Calculated properties

With r2SCAN, we obtain for AgInP2Se6 [P-31c] a one-dimensional root-mean-square displacement of indium at 0 K of 4.5 pm and a one-dimensional root-mean-square displacement of indium at 300 K of 13.3 pm.

Calculations on PZT 50/50 (Pb2ZrTiO6) [I4mm] with r2SCAN yield a one-dimensional root-mean-square displacement of lead at 0 K of 4.1 pm and a one-dimensional root-mean-square displacement of lead at 300 K of 13.3 pm.

With r2SCAN, we obtain for Cu2CdSiTeS3 [Cm] a one-dimensional root-mean-square displacement of silicon at 0 K of 4.8 pm, a one-dimensional root-mean-square displacement of silicon at 300 K of 8.8 pm, a one-dimensional root-mean-square displacement of sulfur at 0 K of 5.1 pm, a one-dimensional root-mean-square displacement of sulfur at 300 K of 9.9 pm, a one-dimensional root-mean-square displacement of copper at 0 K of 5.5 pm and a one-dimensional root-mean-square displacement of copper at 300 K of 13.5 pm.

With r2SCAN, we obtain for CoAs2 [P21/c] (remark: By 300 K the gap moves by over half of itself, which is too much for a theory of second order) a one-dimensional root-mean-square displacement of cobalt at 0 K of 3.5 pm, a one-dimensional root-mean-square displacement of cobalt at 300 K of 5.7 pm, a one-dimensional root-mean-square displacement of arsenic at 0 K of 3.6 pm and a one-dimensional root-mean-square displacement of arsenic at 300 K of 6.3 pm.